First-principles data

Compound & Theory & Least direct gap within one spin by G0W0 from HSE06 [eV] & Splitting of the conduction edge between the spins by G0W0 from HSE06 [eV] & Band gap by G0W0 from HSE06 [eV] & Splitting of the valence edge between the spins by G0W0 from HSE06 [eV] \\
\hline
spinel MnRh$_2$O$_4$ & G₀W₀@HSE06 & 3.18 & 0.00 & 3.18 & 0.00 \\